Computed values

According to r2SCAN+rVV10, Pt₃ThB₂ (P6/mmm) has a volume of the conventional unit cell of 87.42 Å³ and a number of atoms in the cell of 6.
According to revPBE, L10 FePt (P4/mmm) has a cell volume V (Z = 1) of 28.56 Å³ and a volume per atom of 14.28 Å³.
According to r2SCAN meta-GGA, NiLaCa₂ (P4mm) has a unit cell volume of 124.0 Å³ and a number of formula units Z of 1.
According to HSEsol, CrAu4 (C2/m) has a unit cell volume of 166.5 Å³ and a number of formula units Z of 2.
According to DFT-LDA, ReTa (Cmmm) has a unit-cell volume of 62.40 Å³ and a number of atoms in the cell of 4.
According to r2SCAN meta-GGA, CuPd₂Li (P4/mmm) has a unit cell volume of 52.44 Å³, a number of formula units Z of 1 and a volume per atom of 13.11 Å³.
According to DFT-LDA, AlCuZr (P6₃/mmc) has a unit-cell volume of 96.22 Å³ and a number of atoms in the cell of 6.
At the PET-OMat-S (machine-learned potential) level, silicon diselenide (SiSe₂) (P4₁2₁2) shows a conventional cell volume (12 atoms) of 264.0 Å³.
At the HSE06 hybrid DFT level, Lu2ZnSi2 (Immm) shows a volume of the conventional unit cell (10 atoms) of 192.2 Å³.
According to HSE06 hybrid DFT, magnesium phosphide (Mg₃P₂) (C2/m) has a unit cell volume of 595.6 Å³, a number of atoms in the cell of 30 and a volume per atom of 19.85 Å³.
At the SevenNet-0+D3(BJ) (machine-learned potential) level, HZO (HfZrO₄) (P2₁/c) shows a unit cell volume (12 atoms) of 154.0 Å³.
According to SCAN+rVV10, double perovskite Ba2ScNbO6 (Fm-3m) has a volume of the unit cell of 554.8 Å³, a number of formula units Z of 4 and a volume per atom of 13.87 Å³.
At the GGA-PBEsol level, InScY₂Ba₄Se₁₀ (Cm) shows a volume of the unit cell of 1026 Å³ and a number of atoms in the cell of 36.
At the SCAN+rVV10 level, Sc₄AsSbPBi (P2/m) shows a unit cell volume of 181.2 Å³ and a number of formula units Z of 1.
At the rVV10 level, 3R-molybdenum diselenide shows a volume of the conventional unit cell (hexagonal axes, Z = 3) of 191.6 Å³.
At the r2SCAN meta-GGA level, Pd8In2S (Immm) shows a conventional cell volume of 352.0 Å³, a number of atoms in the cell of 22 and a volume per atom of 16.00 Å³.